Calculated properties

r2SCAN run on RuSi2 (space group I4/mcm) finished: density = 6.211 g/cm³, mean distance to the nearest neighbour = 2.428 Å, lattice constant a = 5.565 Å, lattice constant c = 5.429 Å, mean distance from the Ru site to its 10 nearest neighbours = 2.553 Å
LDA run on tetragonal Hf4TaN4 (space group I4/m), compare: mixture finished: calculated band gap in LDA = 0.00 eV